Simulation summary

- MgCdTe2 in P-4m2: r²SCAN stiffness matrix element C13 33.57 GPa, stiffness matrix element C33 49.39 GPa, stiffness matrix element C44 19.58 GPa, Poisson's ratio (Voigt–Reuss–Hill average) 0.341, isotropic aggregate V<sub>P</sub> 3.497 km/s, polycrystalline transverse sound velocity 1.716 km/s
- Ag<sub>2</sub>HfI<sub>6</sub> in R-3: rVV10 stiffness matrix element C13 11.77 GPa, stiffness matrix element C33 28.49 GPa, stiffness matrix element C44 7.15 GPa, Poisson's ratio (Voigt–Reuss–Hill average) 0.324